Within HSE06+D3, Ag2 Ga2 Se3 Te1 (C2) is found to have a unit-cell volume (16 atoms) of 403.2 Å³.
Within r2SCAN+rVV10, beta-As₂Te₃ (R-3m) is found to have a unit-cell volume (hexagonal axes) of 425.1 Å³ and a number of atoms in the cell of 15.
Within DFT-r2SCAN, Cs6 Rb1 S1 (C2/c) is found to have a conventional cell volume (Z = 4) of 3079 Å³.
Bi1 S5 Sb1 Sn2 (Cmc2₁) was studied in DFT-r2SCAN, where its conventional cell volume (Z = 4) equals 966.7 Å³ and its volume per atom equals 26.85 Å³.
Within LDA+U, Cu2 O6 Rb1 Sc3 (C2/m) is found to have a volume of the unit cell (Z = 2) of 319.7 Å³.
Within r2SCAN+D3(BJ)-ATM, In1 O8 Sc3 Zn2 (R-3m) is found to have a unit cell volume (hexagonal axes) of 503.9 Å³ and a number of formula units Z of 3.
Within PET-OMat-S (machine-learned potential), B1 N2 Na3 (P2₁/c) is found to have a unit-cell volume (24 atoms) of 338.0 Å³ and a volume per atom of 14.08 Å³.
Cu6 Se2 Te1 Y6 (P-62m) was studied in PET-OMAD-S (machine-learned potential), where its cell volume V equals 320.4 Å³ and its number of formula units Z equals 1.
Au1 Cl3 Rb1 (P4₂/mnm) was studied in r2SCAN+rVV10, where its volume of the unit cell equals 559.2 Å³ and its number of atoms in the cell equals 20.
Within SevenNet-0 (machine-learned potential), Ag2 Ge1 O4 Sr1 (I222) is found to have a unit cell volume of 244.0 Å³, a number of formula units Z of 2 and a volume per atom of 15.25 Å³.
Bi1 Cl6 Cs2 Na1 (P-3m1) was studied in r2SCAN+rVV10, where its volume of the unit cell equals 311.4 Å³ and its number of atoms in the cell equals 10.
Within MACE-MPA-0 (machine-learned potential), Ti2Cr2N3 (I4/mmm) is found to have a cell volume V (14 atoms) of 135.9 Å³.
Mg1 Pt1 Rh1 Sc1 (F-43m) was studied in WC, where its volume of the unit cell equals 252.9 Å³ and its number of formula units Z equals 4.
Within TPSS, GaBiO4 (Cmmm) is found to have a unit-cell volume (Z = 2) of 145.8 Å³ and a volume per atom of 12.15 Å³.
Pd3Au3Sn2 (P-6m2) was studied in DFT-PBEsol, where its unit cell volume equals 136.7 Å³ and its number of atoms in the cell equals 8.
Ca1 Fe2 O24 P6 Sb2 (R-3) was studied in r2SCAN+U, where its unit cell volume (hexagonal axes) equals 1331 Å³, its number of formula units Z equals 3 and its volume per atom equals 12.68 Å³.
Within DFT-r2SCAN, Al5 Be1 Li4 Mg4 Na1 Te20 Zn5 (I-4) is found to have a volume of the unit cell (Z = 2) of 2422 Å³.
Ag1 Cu2 In1 S4 (I-42m) was studied in PET-OMat-S (machine-learned potential), where its unit cell volume (16 atoms) equals 336.3 Å³.
Within r2SCAN+D3(BJ), Nb1 Ti1 (Cmmm) is found to have a unit cell volume (4 atoms) of 68.54 Å³.
Within DFT-r2SCAN, Cu1 Ga1 Ir1 Ta1 (F-43m) is found to have a volume of the conventional unit cell (Z = 4) of 233.1 Å³.
Ga1 In1 Sb2 (Pmn2₁) was studied in DFT-PBEsol, where its cell volume V equals 251.2 Å³ and its number of formula units Z equals 2.
Within r2SCAN+U, Ca1 Cu1 Fe1 Na1 O4 (Pmmm) is found to have a volume of the conventional unit cell of 92.24 Å³ and a number of atoms in the cell of 8.
Mg2 S5 Zn3 (I-4m2) was studied in DFT-r2SCAN, where its unit cell volume equals 415.6 Å³ and its number of formula units Z equals 2.
Within DFT-r2SCAN, Al7 Bi3 P2 Sb2 (R3m) is found to have a unit-cell volume (hexagonal axes) of 1168 Å³, a number of atoms in the cell of 42 and a volume per atom of 27.81 Å³.
Heusler Au₂ZrIn (Fm-3m) was studied in DFT-r2SCAN, where its conventional cell volume (Z = 4) equals 310.1 Å³ and its volume per atom equals 19.38 Å³.
Br3 Cs1 Nb1 (P6₃/mmc) was studied in DFT-r2SCAN, where its volume of the unit cell (Z = 2) equals 326.9 Å³.
CoNi2Pd (R3m) was studied in DFT-r2SCAN, where its cell volume (hexagonal axes, 12 atoms) equals 142.3 Å³.
Within r2SCAN+SOC, ScHf4Cu (P4/mmm) is found to have a conventional cell volume of 125.9 Å³, a number of formula units Z of 1 and a volume per atom of 20.98 Å³.
anorpiment (As₂S₃) was studied in r2SCAN+D4, where its unit-cell volume equals 499.4 Å³ and its number of atoms in the cell equals 20.
Within DFT-r2SCAN, kesterite Ag₂ZnSiS₄ is found to have a unit-cell volume of 332.2 Å³ and a number of atoms in the cell of 16.
Within WC, Cd3SnSe3Te (Amm2) is found to have a cell volume (Z = 2) of 394.9 Å³.
Al1 As1 In1 Sb1 (P3m1) was studied in PET-OMat-S+D3(BJ) (machine-learned potential), where its cell volume V equals 115.1 Å³ and its number of atoms in the cell equals 4.